Calculated properties

Br5Tl2V (space group Cmcm, orthorhombic) was studied in r²SCAN+U+rVV10, where its critical temperature for antiferromagnetic order equals 5.5 K, its mean-field critical temperature equals 7.7 K, its asymptotic Curie temperature equals -0.81 K and its bandwidth of the spin-wave dispersion equals 2.7 meV.
CrMn3Ni2 (space group Amm2) (at 4 GPa) was studied in mBEEF, where its density of states within about 0.2 eV of the Fermi energy equals 1.231 states/eV per atom.
Within r2SCAN meta-GGA, Mg3O5Ru (space group Imma, orthorhombic) is found to have an atomic volume of 10.6 Å^3/atom.
Within r2SCAN meta-GGA, CsBaCuF6 (space group C2/m) is found to have an energy separation to the next valence band of the same spin of 0.00 eV.
amorphous In-Sn-Zn-O (cation ratio In:Sn:Zn = 72:22:6) was studied in r²SCAN+rVV10 (remark: a learned potential made the glass), where its average Z*(In) equals 3.28 e, its average Z*(O) equals -2.13 e, its average Z*(Sn) equals 3.97 e and its average Z*(Zn) equals 2.16 e.
Within r2SCAN meta-GGA, NbSSe (space group P3m1, trigonal) ((1,1) superlattice) is found to have a density of states within about 0.4 eV of the Fermi energy of 0.532 states/eV per atom.
AgCsF5Ni (space group Imma, orthorhombic) was studied in r²SCAN+U, where its effective density of states for holes at T = 300 K equals 4.1e+20 per cm³, its energy separation to the next valence band of the same spin equals 0.00 eV and its energy offset to the valence-band maximum of the other spin channel equals 0.11 eV.
Within AM05, tetragonal strontium stannate (remark: doubtful) is found to have a harmonic average of the effective mass of holes over crystal directions of 1.786 m₀.